[PBE] CdZn3O4 in Pm: cell volume V (16 atoms) = 215.4 Å³
[r2SCAN] Ti2ON in P4/mmm: volume of the unit cell = 38.40 Å³, number of atoms in the cell = 4, volume per atom = 9.600 Å³
[SevenNet-l3i5 (machine-learned potential)] LaRu2Ga2B (lanthanum ruthenium gallium boride) in P4/mmm, #123: cell volume = 100.1 Å³, number of formula units Z = 1, volume per atom = 16.69 Å³
[PBEsol] Ti5Al2C2N in R-3m, #166: cell volume V (hexagonal axes) = 379.3 Å³, number of formula units Z = 3
[BLYP] β-cristobalite aluminum phosphate in F-43m, #216: volume of the conventional unit cell = 436.9 Å³, number of formula units Z = 4
[r2SCAN] Sr4AuIn in C2/c: cell volume V (Z = 4) = 961.0 Å³
[HISS] MgBeSi2As4 in I-4: cell volume V (16 atoms) = 334.0 Å³
[r2SCAN] Pb3ZnS3Se in R3m, #160: unit-cell volume (hexagonal axes) = 586.0 Å³, number of formula units Z = 3
[PET-MAD-S 1.6+D3(BJ) (machine-learned potential)] Be2Zn3CdSe4Te2 in P1, #1: conventional cell volume = 275.9 Å³, number of formula units Z = 1
[SevenNet-l3i5 (machine-learned potential)] Fe3AlO6 (iron aluminum oxide) in R3, #146: unit cell volume (hexagonal axes) = 301.9 Å³, number of atoms in the cell = 30
[PET-OMAD-S (machine-learned potential)] In2GaSb3 (indium gallium antimonide) in I-4m2, #119: volume of the conventional unit cell = 390.1 Å³, number of atoms in the cell = 12, volume per atom = 32.51 Å³
[PBEsol] Ba6Se3S2 in C2: unit cell volume (22 atoms) = 811.1 Å³
[PBEsol] Rb2MgZnBr6 (rubidium magnesium zinc bromide) in P4/m, #83: unit cell volume = 286.6 Å³, number of formula units Z = 1
[PBE] gray antimony (Sb): unit cell volume (hexagonal axes) = 195.0 Å³, number of atoms in the cell = 6, volume per atom = 32.49 Å³
[r2SCAN+D3(BJ)] Te2Se in R3m, #160: unit cell volume (hexagonal axes) = 277.4 Å³, number of formula units Z = 3
[LDA] Ge3SnTe4 in I-42m, #121: cell volume V = 458.5 Å³, number of formula units Z = 2